Computed values

[GGA-PBE] HfZr₃Se₈ in C2/m: conventional cell volume = 536.5 Å³, number of formula units Z = 2
[MACE-MPA-0 (machine-learned potential)] Na2La2Si3O10 in I4/mmm: conventional cell volume = 379.1 Å³, number of formula units Z = 2
[r²SCAN] CaMo₂S₃ in P-1: conventional cell volume (18 atoms) = 380.7 Å³, volume per atom = 21.15 Å³
[vdW-DF3-opt2] SnC₂N₄ in Pn-3m: conventional cell volume (14 atoms) = 393.0 Å³
[GGA-PBEsol] Ca₂MnV₂O₈ in C2/m: conventional cell volume (26 atoms) = 299.1 Å³
[r²SCAN] Ta₃Au in Cmmm: conventional cell volume = 141.5 Å³, number of atoms in the cell = 8, volume per atom = 17.68 Å³
[PET-OMat-S (machine-learned potential)] cubic indium mononitride: conventional cell volume (8 atoms) = 128.9 Å³
[r2SCAN+rVV10] RbKMoO₄ in C2/m: conventional cell volume = 518.8 Å³, number of atoms in the cell = 28
[r²SCAN] Ti2NbAl9 in P-3m1: conventional cell volume (12 atoms) = 186.3 Å³
[PET-OMAD-S (machine-learned potential)] V₆RuMo in P4/mmm: conventional cell volume = 105.4 Å³, number of atoms in the cell = 8
[PET-OMat-S (machine-learned potential)] NbMoN in P4/nmm: conventional cell volume = 75.99 Å³, number of formula units Z = 2
[GGA-PBE] Ba₃LaTe₅ in P6₃/mcm: conventional cell volume (Z = 2) = 679.0 Å³, volume per atom = 37.72 Å³